FeInO3 in R32 by r²SCAN (remark: not the ground state) -> magnetic moment 5.0 μB/formula unit
Mn$_{3}$Al$_{4}$Cr$_{2}$O$_{12}$ in I4$_{1}$/amd by r²SCAN+U -> magnetic moment 0.00 μB/formula unit